When a RhPd₅(101) slab in P4/mmm, no. 123 (film 8.0 angstroms in thickness) is calculated with AM05, the workfunction is 4.7 eV.
When Zr₂Ir₂GeTe in P4̄m2, no. 115 (gap: HSE06, wavelength: 365, period: 100, width: 30, height: 150) is calculated with PBEsol with the gap of HSE06, with independent particles, the 365 nm refractive index (RI) of the film is 4.87 and the 365 nm k value of the film is 2.12.
We ran r2SCAN+rVV10 on RbAuUTeSe₂ in Cmcm, no. 63 and found that its highest spin moment in any atom-centred sphere is 2.07 μ_B.
We ran PBEsol on VFe₆Ir in P4/mmm, no. 123 (remark: doubtful) and found that its formation energy per atom is -0.1 eV atom⁻¹.
When YFe in R3̄m, no. 166 is calculated with r2SCAN+rVV10, the unscreened Drude ħω_p is 3.30 eV, the minimum unscreened plasma energy over polarizations is 2.65 eV, the lowest bulk plasmon energy is 12.65 eV, the solar absorptivity of the opaque material is 48 %, the T_lum (film thickness 10 nm) is 25 % and the spectral extent of optical hyperbolicity is 0.00 eV.
When KV₄O₈ in C2/m, no. 12 is calculated with r2SCAN+U, the calculated band gap Eg is 0.3 eV.
When Ba3Sb2P in P-62m is calculated with r2SCAN+rVV10 shifted to the HSE06 gap, the calculated excess of the optical onset over the energy gap is 0.74 eV, the energy at which direct absorption first reaches 10 per micrometre is 1.71 eV and the ideal solar cell efficiency for a 0.5 μm thick absorber with direct absorption only is 13.7 %.
We ran r2SCAN on LiAuF₅ in P1̄, no. 2 and found that its E_hull is 27 meV/atom, its crystal binding energy relative to isolated atoms is 3.07 eV atom⁻¹, its volumetric mass density is 5.15 g/cc and its E_form (SOC) is -1.757 eV atom⁻¹.
We ran r2SCAN+rVV10 with HSE06 band edges on the Co₃O₄ (100)/PbS (100) heterojunction and found that its valence band discontinuity ΔEv (positive if higher in Co₃O₄) is -2.03 eV and its conduction band discontinuity ΔEc (positive if higher in Co₃O₄) is 0.730 eV.
We ran r2SCAN+U on Mg2Nb2MoO8 in C2/c and found that its magnetisation μ0M is 0.079 T.
We ran r2SCAN on the (01-12) surface of Sr3LaRhO6 in R-3c (ending in half a plane of SrLa over O, from the bulk band edges) (remark: The ionisation energy lies outside the usual range, so it may be wrong) and found that its surface ionization potential is 1.6 eV.
We ran r2SCAN on Re₄Ge₃ in I4̄3d, no. 220 and found that its volumetric mass density is 15.03 g/cc, its crystal binding energy relative to isolated atoms is 5.41 eV atom⁻¹ and its DOS at the Fermi level is 0.735 per eV per atom.